Task: estimate the the removal of an element (r²SCAN+U, with a rival that only a learned potential relaxed), in part estimated by learned potentials result for LiFe2(PO4)2 (Cm).
Answer: energy above rivals with all the Li removed -23 meV per atom and energy above rivals once emptied of Li -23 meV per atom